Simulation summary

With DFT (r2SCAN), we obtain for Hf<sub>3</sub>HF<sub>11</sub> (Ibam) a net spin moment of 0.00 μB per atom.
Calculations on SrPr<sub>4</sub>Pt<sub>5</sub> (Cmcm) with BEEF-vdW yield a ρ of 10.48 g cm⁻³ and a total density of states (TDOS) at E<sub>F</sub> of 0.62 per eV per atom.
With r2SCAN+rVV10, we obtain for BaLa3SnSe3 (Pm-3m) an atomic volume of 31.8 A^3/atom.
With DFT (r2SCAN), we obtain for MoAgZn8 (P-3m1) a ρ of 8.31 g cm⁻³, an E<sub>hull</sub> (compound itself excluded from the hull) of 59 meV atom⁻¹, an E<sub>coh</sub> of 2.02 eV atom⁻¹ and a total density of states (TDOS) at E<sub>F</sub> of 0.32 per eV per atom.